Calculations on a (110) slab of orthorhombic AlIrO$_{4}$ (space group Cmmm, orthorhombic) (a half-occupied layer of Al termination above O) with r2SCAN yield a local moment on the iridium atoms nearest the surface of 0.68 μ_B.

With r²SCAN+U, we obtain for a (001) slab of orthorhombic perovskite ScVO$_{3}$ (O termination above 2 O and Sc) a local moment on the vanadium atoms nearest the surface of 1.42 μ_B.

With r2SCAN, we obtain for a (101) slab of tetragonal U$_{2}$SbN$_{2}$ (space group I4/mmm, tetragonal) (U termination above N) a local moment on the uranium atoms nearest the surface of 1.33 μ_B.

Calculations on a (10-14) slab of rhombohedral BaMn(CO$_{3}$)$_{2}$ (space group R-3, rhombohedral) (O termination above O and O) with r²SCAN+U yield a local moment on the manganese atoms nearest the surface of 4.19 μ_B.

Calculations on a (001) slab of orthorhombic Eu$_{2}$SiN$_{3}$ (space group Cmce, orthorhombic) (N termination above Eu) with r2SCAN yield a local moment on the europium atoms nearest the surface of 6.39 μ_B.

With r2SCAN, we obtain for a (001) slab of monoclinic FeRuO$_{4}$ (space group P2$_{1}$/c, monoclinic) (O termination above O and FeRu) a local moment on the ruthenium atoms nearest the surface of 1.04 μ_B and a local moment on the iron atoms nearest the surface of 3.41 μ_B.

Calculations on the (001) surface of V2P4S13 (space group P-1) (ending in P over S and 2 S) with r²SCAN+rVV10 yield a local moment on the vanadium atoms nearest the surface of 0.06 μ_B.

Calculations on a (211) slab of orthorhombic YCrB$_{4}$ (space group Pbam, orthorhombic) (YCrB$_{4}$ termination above YCrB$_{4}$) with r2SCAN yield a local moment on the chromium atoms nearest the surface of 2.28 μ_B.

Calculations on the (001) surface of Cu5O2(AsO4)2 (space group P-1) (ending in Cu over O) with r2SCAN yield a local moment on the copper atoms nearest the surface of 0.54 μ_B.

With r2SCAN, we obtain for a (20-1) slab of monoclinic La$_{2}$Fe$_{2}$Si$_{2}$C (space group C2/m, monoclinic) (Si termination above Fe) a local moment on the iron atoms nearest the surface of 1.76 μ_B.

With r2SCAN, we obtain for a (100) slab of monoclinic PdS$_{2}$O$_{7}$ (space group P2$_{1}$/c, monoclinic) (Pd termination above a half-occupied layer of O and O) a local moment on the palladium atoms nearest the surface of 0.00 μ_B.

Calculations on a (311) slab of orthorhombic AlMoO$_{4}$ (space group Cmmm, orthorhombic) (O termination above O and AlMo) with r²SCAN+U yield a local moment on the molybdenum atoms nearest the surface of 0.38 μ_B.

With r2SCAN, we obtain for the (111) surface of RbOs2O6 (space group Fd-3m) (ending in half a plane of Os over Rb) a local moment on the osmium atoms nearest the surface of 0.73 μ_B.

Calculations on the (0001) surface of Ti3VTe8 (space group R-3m) (ending in 4 Te over Ti3V) with r²SCAN+rVV10 yield a local moment on the vanadium atoms nearest the surface of 1.78 μ_B.

Calculations on the (101) surface of CeCu2Ge2 (space group I4/mmm) (ending in half a plane of Ce over Cu) with r2SCAN yield a local moment on the cerium atoms nearest the surface of 1.06 μ_B.

With r2SCAN, we obtain for the (001) surface of FeGa2Se4 (space group P-42m) (ending in half a plane of Fe over 2 Se) a local moment on the iron atoms nearest the surface of 3.15 μ_B.

With r²SCAN+U, we obtain for a (10-1) slab of monoclinic Mn$_{2}$O(BO$_{3}$) (space group P2$_{1}$/c, monoclinic) (O (out of Mn$_{2}$O$_{3}$B) termination above Mn$_{2}$O$_{2}$B (out of Mn$_{2}$O$_{3}$B) and O) a local moment on the manganese atoms nearest the surface of 3.97 μ_B.

Calculations on a (001) slab of inverse spinel MgFe$_{2}$O$_{4}$ (space group Imma, orthorhombic) (a half-occupied layer of Fe$_{2}$O$_{4}$ termination above Fe) with r²SCAN+U yield a local moment on the iron atoms nearest the surface of 3.49 μ_B.

Calculations on a (10-11) slab of rhombohedral Y$_{6}$IrO$_{12}$ (space group R-3, rhombohedral) (O termination above O and Y) with r2SCAN yield a local moment on the iridium atoms nearest the surface of 1.14 μ_B.

With r²SCAN+U, we obtain for a (11-20) slab of rhombohedral CrMoF$_{6}$ (space group R-3, rhombohedral) (F termination above F and F) a local moment on the chromium atoms nearest the surface of 3.04 μ_B and a local moment on the molybdenum atoms nearest the surface of 0.99 μ_B.

With r²SCAN+U, we obtain for a (0001) slab of rhombohedral CaFe$_{2}$O(BO$_{3}$)$_{2}$ (space group R32, rhombohedral) (a half-occupied layer of Ca termination above O$_{3}$B) a local moment on the iron atoms nearest the surface of 3.69 μ_B.

With r2SCAN, we obtain for the (0001) surface of NiAs-type CrSb (space group P63/mmc) (ending in half a plane of Cr over Sb) a local moment on the chromium atoms nearest the surface of 3.65 μ_B.

Calculations on the (201) surface of AgCu3F6 (space group C2/m) (ending in 3 F over AgCu3) with r2SCAN yield a local moment on the copper atoms nearest the surface of 0.55 μ_B.

With r²SCAN+U+rVV10, we obtain for a (001) slab of beta-K2SO4-type Rb$_{2}$CoCl$_{4}$ (Rb termination above 2 Cl, pattern: 2 of 2 that end so) a local moment on the cobalt atoms nearest the surface of 2.56 μ_B.